Calculated properties

formula & symmetry & case & lab value & functional & remark & result \\
\hline
Rb$_2$CePaTe$_4$ & P2/m & - & - & r2SCAN+rVV10 & - & density of states at the Fermi energy including spin-orbit interaction 0.62 per eV per atom \\
CsCl-type TmAu & - & - & - & optB86b-vdW & - & ΔE$_f$ -0.93 eV per atom \\
Ca$_3$Sb$_2$S$_4$Te$_2$ & R$\bar{3}$m & +1.5% (0001) biaxial strain & - & TPSS & - & calculated bandgap energy 0.94 eV \\
ScMg$_3$Pd$_3$ & R3m & - & - & DFT-r2SCAN & metallic, and in good metals electrons carry most of the heat & ratio of bulk modulus to shear modulus 3.25; v$_l$ 4.57 km s⁻¹; v$_t$ 2.14 km s⁻¹; average elastic wave velocity v$_m$ 2.40 km s⁻¹; θ$_{Debye}$ 273 K; theoretical minimum κ$_L$ 0.71 W/(m·K) \\
Na4AuTl & Fmmm & - & - & DFT-r2SCAN & - & Im ε$_{inter}$ at ħω = 0.5 eV 34; Im ε$_{inter}$ at ħω = 0.75 eV 29; Im ε$_{inter}$ at ħω = 1 eV 43; Im ε$_{inter}$ at ħω = 1.25 eV 28; Im ε$_{inter}$ at ħω = 1.5 eV 18; Im ε$_{inter}$ at ħω = 2 eV 14 \\
Ag$_3$GaS$_3$ & P2$_1$/c & - & - & DFT-r2SCAN & - & mean atomic volume 20.6 Å³/atom \\
Au$_5$Zn(01$\bar{1}$2) surface & R32 & - & - & DFT-r2SCAN & - & surface energy σ 0.90 J m⁻² \\
P63mc AlN(11-20) on Fddd RuAl2(101) & - & - & - & r2SCAN+rVV10 & - & work per unit area to separate the interface into two free surfaces 2.26 J m⁻²; minimum interfacial distance 1.89 angstrom; dipole-induced potential shift at the interface -0.582 eV \\
NaAg2CeCl6 & P21/c & - & - & r2SCAN+U & - & Ag–Cl nearest-neighbor distance 2.58 angstrom; Na–Cl nearest-neighbor distance 2.72 angstrom; Ce–Cl nearest-neighbor distance 2.75 angstrom \\
C$_{10}$H$_8$BI$_2$N$_2$ & P$\bar{1}$ & - & - & rVV10 & - & shear modulus (VRH average) 4.93 GPa; isotropic Young's modulus in the Voigt–Reuss–Hill (VRH) scheme 13.11 GPa; Poisson's ratio (Hill) 0.330 \\
Se$_{52}$Ge$_{22}$Si$_{14}$Te$_{12}$ glass & - & - & - & r2SCAN+rVV10 & a learned potential made the glass; this method failed its lab check; its conductivities tend to be low & Allen-Feldman thermal conductivity at room temperature 0.142 W/(m·K); thermal diffusivity coefficient at room temperature 0.114 mm²/s \\
Cu3Cr8SnS16 & R3m & - & - & DFT-HSE06 & - & calculated bandgap energy 0.00 eV \\
SrMgGe & P4/nmm & T = 600 K & - & DFT-r2SCAN & - & phonon frequency at 50% of cumulative κ$_{lat}$ (grain size 100 nm) 78 cm^-1; phonon frequency at 90% of cumulative κ$_{lat}$ (grain size 100 nm) 147 cm^-1 \\
BaMn$_2$F$_6$ & P$\bar{3}$1m & - & - & DFT-HSE06 & - & magnitude of the largest Mn magnetic moment within atomic spheres 4.28 Bohr magnetons \\
YAlO$_3$ & Imma & - & - & DFT-r2SCAN & - & elastic stiffness constant C$_{11}$ 402 GPa; elastic stiffness constant C$_{12}$ 105 GPa; elastic stiffness constant C$_{13}$ 104 GPa; elastic stiffness constant C$_{22}$ 321 GPa; elastic stiffness constant C$_{23}$ 144 GPa; elastic stiffness constant C$_{33}$ 455 GPa \\
Cr3HfTi2N6 & P3m1 & neutral N vacancy (site 2 of 6), 48-atom cell, from the pure elements & - & SevenNet-l3i5 (machine-learned potential) & - & formation enthalpy 2.29 eV \\
Nb$_3$Mn$_2$Ga$_3$ & Immm & - & - & DFT-r2SCAN & - & density of states at the Fermi level 0.51 per eV per atom \\
MgSeO$_4$ & Cmcm & sulfur-for-oxygen substitution (SO), 8f site, fractional coordinates 0, 0.24, 0.04 & - & DFT-HSE06 & - & (1+/2+) CTL above the VBM 2.59 eV; (1+/2+) CTL below the CBM 2.75 eV; (0/1+) CTL above the VBM 3.32 eV; (0/1+) CTL below the CBM 2.03 eV \\
CrMoF$_5$ & P2$_1$/c & - & - & r2SCAN+U & - & largest sphere-integrated spin magnetisation 3.06 Bohr magnetons; stabilization energy of the best altermagnetic state over the best competing magnetic state -7.1 meV per magnetic atom \\
delafossite YCuO2 & R-3m & P substituting for Cu, 1 in 13 & undoped YCuO2 (phase not stated): optical gap 3.5 eV & DFT-r2SCAN & - & calculated maximum gap around the Fermi energy 1.165 eV; calculated energy gap between occupied and unoccupied states 1.165 eV \\
La8Sn5As & I-4 & - & - & DFT-r2SCAN & - & calculated bandgap energy 0.00 eV \\
V6GeSn & Pm-3 & - & - & DFT-PBEsol & - & mean atomic volume 13.9 Å³/atom \\
AgTi2(AsO4)3 & R-3c & - & - & DFT-r2SCAN & - & average Bader charge of Ag 0.78 e; average Bader charge of Ti 2.45 e; average Bader charge of As 2.93 e; average Bader charge of O -1.21 e \\
MnC6N2H4Br2 & P21 & - & - & r2SCAN+rVV10 & - & distance to the convex hull 248 meV/atom; cohesive energy 4.95 eV per atom; crystal density 2.42 g/cc \\